Simulation summary

r2SCAN gives LuYTaVO8 (C2) a cell volume V of 284.4 Å³ and a number of atoms in the cell of 24.

r²SCAN+rVV10 predicts that C17H14Cu2I2NP (No. 2) has a unit-cell volume of 895.4 Å³ and a number of atoms in the cell of 74.

BEEF-vdW predicts that cobalt carbonate (No. 167) has a cell volume (hexagonal axes) of 293.4 Å³ and a number of atoms in the cell of 30.

r2SCAN gives Li7Ti5O12 (No. 12) a unit cell volume of 429.6 Å³ and a number of atoms in the cell of 48.